Simulation summary

| Compound | Space group | Functional | Result |
|---|---|---|---|
| ZrAlSb2 | Amm2 | r²SCAN | unscreened intraband plasma energy 4.25 eV; smallest principal value of unscreened ħω_p 1.78 eV; lowest bulk plasmon energy 16.54 eV; fraction of incident sunlight absorbed by an opaque specimen 47 %; daylight transmittance of a 10 nm film 22 %; spectral extent of optical hyperbolicity 0.00 eV |
| NiAs-type nickel(II) telluride | - | r²SCAN | unscreened intraband plasma energy 4.81 eV; smallest principal value of unscreened ħω_p 4.72 eV; lowest bulk plasmon energy 19.42 eV; −ε′/ε″ (633 nm) 0.78; fraction of incident sunlight absorbed by an opaque specimen 35 %; daylight transmittance of a 10 nm film 38 % |
| HoCuAl | P-62m | r²SCAN | unscreened intraband plasma energy 3.94 eV; smallest principal value of unscreened ħω_p 3.57 eV; lowest bulk plasmon energy 14.52 eV; −ε′/ε″ (633 nm) 0.05; fraction of incident sunlight absorbed by an opaque specimen 42 %; daylight transmittance of a 10 nm film 24 % |
| NbNiRuIr | Pmmm | r²SCAN | unscreened intraband plasma energy 5.43 eV; smallest principal value of unscreened ħω_p 4.73 eV; lowest bulk plasmon energy 13.95 eV; fraction of incident sunlight absorbed by an opaque specimen 35 %; daylight transmittance of a 10 nm film 7 %; spectral extent of optical hyperbolicity 0.00 eV |
| Rh3Al | P63/mmc | r²SCAN | unscreened intraband plasma energy 3.81 eV; smallest principal value of unscreened ħω_p 3.70 eV; lowest bulk plasmon energy 21.39 eV; −ε′/ε″ (633 nm) 0.46; fraction of incident sunlight absorbed by an opaque specimen 31 %; daylight transmittance of a 10 nm film 16 % |
| PdPt4Se8 | R-3m | r²SCAN | unscreened intraband plasma energy 2.69 eV; smallest principal value of unscreened ħω_p 2.20 eV; lowest bulk plasmon energy 19.88 eV; fraction of incident sunlight absorbed by an opaque specimen 52 %; daylight transmittance of a 10 nm film 28 %; spectral extent of optical hyperbolicity 0.00 eV |
| Au3SiBi | Pmn2_1 | r²SCAN | unscreened intraband plasma energy 3.97 eV; smallest principal value of unscreened ħω_p 3.52 eV; lowest bulk plasmon energy 9.97 eV; −ε′/ε″ (633 nm) 0.13; fraction of incident sunlight absorbed by an opaque specimen 36 %; daylight transmittance of a 10 nm film 16 % |
| BaMg6Ge2 | P4/mmm | r²SCAN | unscreened intraband plasma energy 4.52 eV; smallest principal value of unscreened ħω_p 4.24 eV; lowest bulk plasmon energy 11.77 eV; −ε′/ε″ (633 nm) 0.34; fraction of incident sunlight absorbed by an opaque specimen 36 %; daylight transmittance of a 10 nm film 17 % |
| LaPtP | I4_1md | r²SCAN | unscreened intraband plasma energy 2.52 eV; smallest principal value of unscreened ħω_p 1.91 eV; lowest bulk plasmon energy 14.00 eV; fraction of incident sunlight absorbed by an opaque specimen 56 %; daylight transmittance of a 10 nm film 35 %; spectral extent of optical hyperbolicity 0.00 eV |
| SrSnGe | P63/mmc | r²SCAN | unscreened intraband plasma energy 1.65 eV; lowest bulk plasmon energy 12.85 eV; fraction of incident sunlight absorbed by an opaque specimen 55 %; daylight transmittance of a 10 nm film 22 %; spectral extent of optical hyperbolicity 0.00 eV; mean imaginary dielectric constant ε₂ due to interband transitions at wavelengths of 800 to 2500 nm 9.2 |
| EuIr2 | Fd-3m | r²SCAN | unscreened intraband plasma energy 3.66 eV; lowest bulk plasmon energy 12.87 eV; −ε′/ε″ (633 nm) 0.30; fraction of incident sunlight absorbed by an opaque specimen 33 %; daylight transmittance of a 10 nm film 14 %; mean imaginary dielectric constant ε₂ due to interband transitions at wavelengths of 800 to 2500 nm 52 |
| Nb4C3 | R3m | r²SCAN | unscreened intraband plasma energy 2.55 eV; smallest principal value of unscreened ħω_p 2.22 eV; lowest bulk plasmon energy 22.87 eV; fraction of incident sunlight absorbed by an opaque specimen 43 %; daylight transmittance of a 10 nm film 22 %; spectral extent of optical hyperbolicity 0.00 eV |
| Sc2ZrCu3Al3 | Amm2 | r²SCAN | unscreened intraband plasma energy 3.18 eV; smallest principal value of unscreened ħω_p 2.33 eV; lowest bulk plasmon energy 14.92 eV; −ε′/ε″ (633 nm) 0.00; fraction of incident sunlight absorbed by an opaque specimen 42 %; daylight transmittance of a 10 nm film 22 % |
| Ni5SiS2 | I4/mmm | r2SCAN+rVV10 | unscreened intraband plasma energy 3.01 eV; smallest principal value of unscreened ħω_p 0.77 eV; lowest bulk plasmon energy 20.37 eV; −ε′/ε″ (633 nm) 0.08; fraction of incident sunlight absorbed by an opaque specimen 42 %; daylight transmittance of a 10 nm film 23 % |
| Ba6Ag5Au | Cmmm | r²SCAN | unscreened intraband plasma energy 4.45 eV; smallest principal value of unscreened ħω_p 4.35 eV; lowest bulk plasmon energy 8.71 eV; fraction of incident sunlight absorbed by an opaque specimen 50 %; daylight transmittance of a 10 nm film 45 %; spectral extent of optical hyperbolicity 0.00 eV |
| AuGeTe2 | Pmm2 | r2SCAN+rVV10 | unscreened intraband plasma energy 6.15 eV; smallest principal value of unscreened ħω_p 5.77 eV; lowest bulk plasmon energy 16.05 eV; −ε′/ε″ (633 nm) 0.60; fraction of incident sunlight absorbed by an opaque specimen 27 %; daylight transmittance of a 10 nm film 14 % |
| Ba2Pd6BiTe | C2/m | r2SCAN+rVV10 | unscreened intraband plasma energy 2.75 eV; smallest principal value of unscreened ħω_p 2.56 eV; lowest bulk plasmon energy 21.19 eV; fraction of incident sunlight absorbed by an opaque specimen 51 %; daylight transmittance of a 10 nm film 30 %; spectral extent of optical hyperbolicity 0.00 eV |
| MgRhZn4 | Pmma | r²SCAN | unscreened intraband plasma energy 5.54 eV; smallest principal value of unscreened ħω_p 4.84 eV; lowest bulk plasmon energy 13.18 eV; −ε′/ε″ (633 nm) 0.53; fraction of incident sunlight absorbed by an opaque specimen 32 %; daylight transmittance of a 10 nm film 26 % |
| La8AgSn2 | C2/m | r²SCAN | unscreened intraband plasma energy 1.94 eV; smallest principal value of unscreened ħω_p 1.50 eV; lowest bulk plasmon energy 11.52 eV; −ε′/ε″ (633 nm) 0.26; fraction of incident sunlight absorbed by an opaque specimen 39 %; daylight transmittance of a 10 nm film 26 % |
| Sr3Ga2Ge3 | Cmcm | r²SCAN | unscreened intraband plasma energy 1.83 eV; smallest principal value of unscreened ħω_p 1.31 eV; lowest bulk plasmon energy 12.39 eV; fraction of incident sunlight absorbed by an opaque specimen 53 %; daylight transmittance of a 10 nm film 24 %; spectral extent of optical hyperbolicity 0.00 eV |
| Sr2Pd3AuGa4 | P-4m2 | r²SCAN | unscreened intraband plasma energy 4.83 eV; smallest principal value of unscreened ħω_p 3.78 eV; lowest bulk plasmon energy 11.79 eV; −ε′/ε″ (633 nm) 1.2; fraction of incident sunlight absorbed by an opaque specimen 27 %; daylight transmittance of a 10 nm film 37 % |
| YMg2Pd9 | P4/mmm | r²SCAN | unscreened intraband plasma energy 4.47 eV; smallest principal value of unscreened ħω_p 4.16 eV; fraction of incident sunlight absorbed by an opaque specimen 40 %; daylight transmittance of a 10 nm film 22 %; spectral extent of optical hyperbolicity 0.00 eV; mean imaginary dielectric constant ε₂ due to interband transitions at wavelengths of 800 to 2500 nm 27 |
| FeCoRh2 | P4/mmm | r²SCAN | unscreened intraband plasma energy 5.80 eV; lowest bulk plasmon energy 8.52 eV; −ε′/ε″ (633 nm) 0.01; fraction of incident sunlight absorbed by an opaque specimen 37 %; daylight transmittance of a 10 nm film 18 %; spectral extent of optical hyperbolicity 0.00 eV |
| Sc4AgGa2Al | R-3m | r²SCAN | unscreened intraband plasma energy 3.11 eV; smallest principal value of unscreened ħω_p 3.02 eV; lowest bulk plasmon energy 13.51 eV; fraction of incident sunlight absorbed by an opaque specimen 47 %; daylight transmittance of a 10 nm film 24 %; spectral extent of optical hyperbolicity 0.00 eV |
| Zr5CoZn4 | P4/mmm | r²SCAN | unscreened intraband plasma energy 2.35 eV; smallest principal value of unscreened ħω_p 1.75 eV; lowest bulk plasmon energy 15.15 eV; fraction of incident sunlight absorbed by an opaque specimen 46 %; daylight transmittance of a 10 nm film 20 %; spectral extent of optical hyperbolicity 0.00 eV |
| Y2VCoSi2C | Cm | r²SCAN | unscreened intraband plasma energy 1.65 eV; smallest principal value of unscreened ħω_p 1.06 eV; lowest bulk plasmon energy 16.58 eV; fraction of incident sunlight absorbed by an opaque specimen 50 %; daylight transmittance of a 10 nm film 27 %; spectral extent of optical hyperbolicity 0.00 eV |
| Ca2BiAs | P4/mmm | r2SCAN+rVV10 | unscreened intraband plasma energy 6.20 eV; smallest principal value of unscreened ħω_p 2.22 eV; lowest bulk plasmon energy 14.19 eV; −ε′/ε″ (633 nm) 0.55; fraction of incident sunlight absorbed by an opaque specimen 37 % |
| Ag2Au4Ga | Cmmm | r²SCAN | unscreened intraband plasma energy 5.98 eV; smallest principal value of unscreened ħω_p 4.88 eV; −ε′/ε″ (633 nm) 0.96; fraction of incident sunlight absorbed by an opaque specimen 26 %; daylight transmittance of a 10 nm film 31 %; spectral extent of optical hyperbolicity 0.00 eV |
| Y3Mg3PtZn2 | P-62m | r²SCAN | unscreened intraband plasma energy 3.47 eV; smallest principal value of unscreened ħω_p 2.84 eV; lowest bulk plasmon energy 11.69 eV; −ε′/ε″ (633 nm) 0.55; fraction of incident sunlight absorbed by an opaque specimen 37 %; daylight transmittance of a 10 nm film 33 % |
| CaNi2Sn | R-3m | r²SCAN | unscreened intraband plasma energy 5.47 eV; smallest principal value of unscreened ħω_p 2.94 eV; lowest bulk plasmon energy 6.39 eV; fraction of incident sunlight absorbed by an opaque specimen 44 %; daylight transmittance of a 10 nm film 39 %; spectral extent of optical hyperbolicity 0.48 eV |
| SrAlF6 | Fm-3m | r²SCAN | unscreened intraband plasma energy 0.90 eV; lowest bulk plasmon energy 1.15 eV; interband threshold energy E_ib 0.40 eV; extent of the optically clear region above the plasmon energy 1.55 eV; fraction of incident sunlight absorbed by an opaque specimen 85 %; daylight transmittance of a 10 nm film 99 % |
| Sr2Au3Al | Pmm2 | r²SCAN | unscreened intraband plasma energy 4.59 eV; smallest principal value of unscreened ħω_p 3.77 eV; lowest bulk plasmon energy 8.26 eV; −ε′/ε″ (633 nm) 0.93; fraction of incident sunlight absorbed by an opaque specimen 34 %; daylight transmittance of a 10 nm film 47 % |